Simulation summary

Crystal & Functional & Remark & Result \\
\hline
P4mm barium titanate (110)/Fd-3m yttrium dititanate (110) interface & r2SCAN+rVV10 with HSE06 band edges & - & valence-band offset (BaTiO3 minus Y2Ti2O7) 0.245 eV; conduction-band offset (BaTiO3 minus Y2Ti2O7) -0.972 eV \\
P-4m2 InGaP2 (001) [zincblende (100)]/P4_2/nmc zirconia (001) interface & r2SCAN+rVV10 with HSE06 band edges & - & valence-band offset (InGaP2 minus ZrO2) 4.05 eV; conduction-band offset (InGaP2 minus ZrO2) 0.14 eV \\
P-3m1 magnesium iodide (0001)/R-3m RbErS2 (0001) interface & r2SCAN+rVV10 with HSE06 band edges & 4f levels left out & valence-band offset (MgI2 minus RbErS2) -3.90 eV; conduction-band offset (MgI2 minus RbErS2) -2.92 eV \\
I-42d MgGeAs2(001) on F-43m ZnTe(100) & HSE06 & not checked against measurements & valence-band offset (MgGeAs2 minus ZnTe) -0.42 eV; conduction-band offset (MgGeAs2 minus ZnTe) -0.93 eV \\
Pm-3m SrTiO3(100) on Fm-3m SrTe(100) & r2SCAN+rVV10 with HSE06 band edges & - & valence-band offset (SrTiO3 minus SrTe) -2.36 eV; conduction-band offset (SrTiO3 minus SrTe) -1.22 eV \\
Fm-3m calcium oxide (100)/R-3m cadmium cyanamide (01-12) interface & r2SCAN+rVV10 with HSE06 band edges & - & valence-band offset (CaO minus CdCN2) -0.949 eV; conduction-band offset (CaO minus CdCN2) 0.766 eV \\
P-3m1 titanium disulfide (0001)/Pnma barium carbonate (100) interface & r2SCAN+rVV10 with HSE06 band edges & - & valence-band offset (TiS2 minus BaCO3) 0.69 eV; conduction-band offset (TiS2 minus BaCO3) -4.96 eV \\
Pnma dicalcium stannide (101)/I4_1/a calcium tungstate (101) interface & r2SCAN+rVV10 with HSE06 band edges & - & valence-band offset (Ca2Sn minus CaWO4) 4.92 eV; conduction-band offset (Ca2Sn minus CaWO4) -0.28 eV \\
P4/nmm praseodymium oxychloride (001)/Fd-3m zinc rhodium oxide (100) interface & r2SCAN+rVV10 with HSE06 band edges & 4f levels left out & valence-band offset (PrOCl minus ZnRh2O4) -1.12 eV; conduction-band offset (PrOCl minus ZnRh2O4) 1.84 eV \\
Pnma lanthanum yttrium oxide (001)/I-42d copper indium diselenide (110) interface, coincidence cell 2 & r2SCAN+rVV10 with HSE06 band edges & - & valence-band offset (LaYO3 minus CuInSe2) -1.66 eV; conduction-band offset (LaYO3 minus CuInSe2) 3.96 eV \\
Fd-3m magnesium aluminate (100)/Pbcm CaNb2O4 (100) interface, coincidence cell 2 & r2SCAN+rVV10 with HSE06 band edges & - & valence-band offset (MgAl2O4 minus CaNb2O4) -5.09 eV; conduction-band offset (MgAl2O4 minus CaNb2O4) 0.0856 eV \\
P-4m2 CdZnTe2(100) [zincblende (110)] on F-43m InAs(110) & r2SCAN+rVV10 with HSE06 band edges & not checked against measurements & valence-band offset (CdZnTe2 minus InAs) -0.10 eV; conduction-band offset (CdZnTe2 minus InAs) 1.14 eV \\
Fm-3m potassium iodide (100)/P4/nmm tin monoxide (001) interface & r2SCAN+rVV10 with HSE06 band edges & - & valence-band offset (KI minus SnO) -1.65 eV; conduction-band offset (KI minus SnO) 2.82 eV \\
Pm-3m strontium titanate (100)/P4/nmm NaMgAs (001) interface & r2SCAN+rVV10 with HSE06 band edges & - & valence-band offset (SrTiO3 minus NaMgAs) -3.20 eV; conduction-band offset (SrTiO3 minus NaMgAs) -1.62 eV \\
Pnma YCuS2 (001)/P-3m1 tin diselenide (0001) interface & r2SCAN+rVV10 with HSE06 band edges & - & valence-band offset (YCuS2 minus SnSe2) 0.34 eV; conduction-band offset (YCuS2 minus SnSe2) 1.72 eV \\
Pnma CaSc2O4(001) on F-43m CdTe(110) & r2SCAN+rVV10 with HSE06 band edges & - & valence-band offset (CaSc2O4 minus CdTe) -1.91 eV; conduction-band offset (CaSc2O4 minus CdTe) 2.00 eV \\
P-43m copper tantalum sulfide (110)/R3c bismuth ferrite (11-20) interface & r2SCAN+rVV10 with HSE06 band edges & - & valence-band offset (Cu3TaS4 minus BiFeO3) 0.86 eV; conduction-band offset (Cu3TaS4 minus BiFeO3) 0.32 eV \\
Pnma SrCaSi (001)/C2/c yttrium orthosilicate (11-1) interface & r2SCAN+rVV10 with HSE06 band edges & - & valence-band offset (SrCaSi minus Y2SiO5) 5.03 eV; conduction-band offset (SrCaSi minus Y2SiO5) -0.69 eV \\
P-62m SrAs (10-10)/Fd-3m germanium (100) interface & r2SCAN+rVV10 with HSE06 band edges & - & valence-band offset (SrAs minus Ge) -0.429 eV; conduction-band offset (SrAs minus Ge) -0.528 eV \\
P6_3mc gallium nitride (11-20)/R-3m Ba3As2O8 (0001) interface & r2SCAN+rVV10 with HSE06 band edges & - & valence-band offset (GaN minus Ba3As2O8) 1.98 eV; conduction-band offset (GaN minus Ba3As2O8) -1.09 eV \\
Pna2_1 cadmium diphosphide (100)/I4_1/a CaZnF4 (001) interface & r2SCAN+rVV10 with HSE06 band edges & - & valence-band offset (CdP2 minus CaZnF4) 5.94 eV; conduction-band offset (CdP2 minus CaZnF4) 0.23 eV \\
Pa-3 MgSe2(110) on Fm-3m CaF2(110) & r2SCAN+rVV10 with HSE06 band edges & - & valence-band offset (MgSe2 minus CaF2) 5.17 eV; conduction-band offset (MgSe2 minus CaF2) -1.66 eV \\
Pnma LaYO3(110) on I41/amd BaCu2O2(100) & r2SCAN+rVV10 with HSE06 band edges & - & valence-band offset (LaYO3 minus BaCu2O2) -1.31 eV; conduction-band offset (LaYO3 minus BaCu2O2) 2.46 eV \\
Pnma beryllium aluminate (100)/Pmc2_1 AlInN2 (110) [wurtzite (10-10)] interface & r2SCAN+rVV10 with HSE06 band edges & - & valence-band offset (BeAl2O4 minus AlInN2) -1.51 eV; conduction-band offset (BeAl2O4 minus AlInN2) 4.38 eV \\